Al₂Te₃ (space group Cc) by r²SCAN+rVV10 and r²SCAN (remark: signs depend on the cell's orientation) -> piezoelectric constant e11 -0.15 C/m², piezoelectric constant e12 0.08 C/m², piezoelectric constant e13 0.00 C/m², piezoelectric constant e15 -0.07 C/m², piezoelectric constant e24 0.03 C/m², piezoelectric constant e26 0.05 C/m²
Mg₂O₃Ti (112̄1) (space group P31m) by r2SCAN -> surface formation energy 1.28 J/m^2
Au3Sn2Bi2 (space group C2/m) by r²SCAN+rVV10 -> incompressibility 70 GPa
BiKSTe (space group R3m) by PET-OMAD-S (machine-learned potential) -> incompressibility 30 GPa
CN₃Nb₃Ti (space group P3m1), -3.6% uniaxial deformation along [112̄0] by r2SCAN -> average volume per atom 10.6 Å^3/atom
AgLaS₂SeSr (space group Cmcm), n-type conduction by r²SCAN with spin–orbit coupling -> Seebeck coefficient S at T = 300 K and doping concentration 1e+18 cm⁻³ -523 uV/K, Seebeck coefficient S at T = 300 K and doping concentration 1e+19 cm⁻³ -327 uV/K, Seebeck coefficient S at T = 300 K and doping concentration 1e+20 cm⁻³ -143 uV/K, Seebeck coefficient S at T = 300 K and doping concentration 1e+21 cm⁻³ -35 uV/K
CuAu-I ordered InGaAs2 (space group P-4m2), C on As's site next to Si on Ga's site, an ordered alloy by HSE06 (remark: C_As–Si_Ga(0) can rearrange into a lower defect) -> E_bind for p-type limit, EF = Ev (positive means attraction) 0.51 eV, E_bind for EF = Ev + Eg/2 (positive means attraction) 0.51 eV, E_bind for n-type limit, EF = Ec (positive means attraction) 0.51 eV, E_bind for neutral defects (positive means attraction) 1.14 eV
Pt3Ga (space group Pm-3m), on the lattice of Pt3Pb by PBEsol (remark: without LO-TO splitting) -> highest Γ-point phonon frequency 132 1/cm